DFT results

NaAgHg₂F₆ (sodium silver mercury fluoride) (R3, No. 146) by DFT-r2SCAN => magnetic moment per formula unit 0.00 μB
TiNbRhAu (No. 99) by DFT-r2SCAN => magnetic moment per formula unit 0.63 μB
YRh$_3$Si$_2$ (No. 74) by DFT-r2SCAN => magnetic moment per formula unit 0.00 μB
Ta$_3$NiN (No. 63) by DFT-r2SCAN => magnetic moment per formula unit 0.00 μB
La$_2$PdAg$_2$Bi$_4$ (No. 11) by r2SCAN+rVV10 => magnetic moment per formula unit 0.00 μB
YIr3GaSi (C2/m) by DFT-r2SCAN => magnetic moment per formula unit 0.00 μB
Cr2Nb4Si5 (Ibam) by DFT-PBE (remark: other calculations of this phase find no net moment) => magnetic moment per formula unit 0.69 μB
Al$_3$Si$_9$O$_3$N$_{13}$ (No. 6) by DFT-r2SCAN => magnetic moment per formula unit 0.00 μB